Sc3CoAl3Sn2 (P-62m) | DFT-LDA | atomic volume: 17.9 Å³ per atom
K3La2S6Sc (C2/m) | r²SCAN + spin-orbit coupling | valence-band spin splitting: 0.00 meV | valence-band spin-splitting coefficient α: 0.00 eV Å | SOC-induced conduction-band spin splitting: 0.00 meV | CB spin-splitting coefficient α: 0.00 eV Å